Task: estimate the r²SCAN shifted to the HSE06 gap + spin-orbit coupling result for Pb₂SrGeTe₄ (P2/m).
Answer: theoretical absorption threshold measured from the band-gap energy 0.24 eV, energy at which direct absorption first reaches 10 per micrometre 1.33 eV, optical absorption coefficient for vertical transitions at a wavelength of 589 nm 71 per μm and ideal solar conversion efficiency of a 0.5 micron thick PV cell without phonon-assisted absorption 6.0 %

Q: What does r²SCAN+rVV10 shifted to the HSE06 gap give for AlCs₄SbCl₁₂ (P4/mmm)?
A: The theoretical absorption threshold measured from the band-gap energy is 0.31 eV, the energy at which direct absorption first reaches 10 per micrometre is 7.10 eV, the optical absorption coefficient for vertical transitions at a wavelength of 589 nm is 0.90 per μm and the ideal solar conversion efficiency of a 0.5 micron thick PV cell without phonon-assisted absorption is 15.2 %.

Q: What does r²SCAN+U shifted to the HSE06 gap give for MgMnV(PO4)2F2 (P-1)?
A: The theoretical absorption threshold measured from the band-gap energy is 0.00 eV, the energy at which direct absorption first reaches 10 per micrometre is 1.55 eV and the ideal solar conversion efficiency of a 0.5 micron thick PV cell without phonon-assisted absorption is 26.3 %.

Task: estimate the r²SCAN shifted to the HSE06 gap result for La2AgInS5 (Cmc21).
Answer: theoretical absorption threshold measured from the band-gap energy 0.29 eV, energy at which direct absorption first reaches 10 per micrometre 3.37 eV, optical absorption coefficient for vertical transitions at a wavelength of 589 nm 0.00 per μm and ideal solar conversion efficiency of a 0.5 micron thick PV cell without phonon-assisted absorption 12.3 %

Task: estimate the r²SCAN+rVV10 shifted to the HSE06 gap result for ordered Sn₀.₇₅Ge₀.₂₅Br₂ (R3̄m).
Answer: theoretical absorption threshold measured from the band-gap energy 0.35 eV, energy at which direct absorption first reaches 10 per micrometre 3.64 eV, optical absorption coefficient for vertical transitions at a wavelength of 589 nm 0.00 per μm and ideal solar conversion efficiency of a 0.5 micron thick PV cell without phonon-assisted absorption 5.5 %

Task: estimate the r²SCAN+rVV10 shifted to the HSE06 gap result for SnPtS₄ (P2/m).
Answer: theoretical absorption threshold measured from the band-gap energy 0.43 eV, energy at which direct absorption first reaches 10 per micrometre 2.42 eV, optical absorption coefficient for vertical transitions at a wavelength of 589 nm 0.00 per μm and ideal solar conversion efficiency of a 0.5 micron thick PV cell without phonon-assisted absorption 13.9 %

Q: What does r²SCAN shifted to the HSE06 gap give for PmLiSe₂ (R3̄m) (remark: 4f levels left out)?
A: The theoretical absorption threshold measured from the band-gap energy is 1.08 eV, the energy at which direct absorption first reaches 10 per micrometre is 3.28 eV, the optical absorption coefficient for vertical transitions at a wavelength of 589 nm is 0.00 per μm and the ideal solar conversion efficiency of a 0.5 micron thick PV cell without phonon-assisted absorption is 1.6 %.

Task: estimate the r²SCAN shifted to the HSE06 gap result for RuInBa₂O₆ (P3̄m1).
Answer: theoretical absorption threshold measured from the band-gap energy 0.29 eV, energy at which direct absorption first reaches 10 per micrometre 3.08 eV, optical absorption coefficient for vertical transitions at a wavelength of 589 nm 0.00 per μm and ideal solar conversion efficiency of a 0.5 micron thick PV cell without phonon-assisted absorption 6.3 %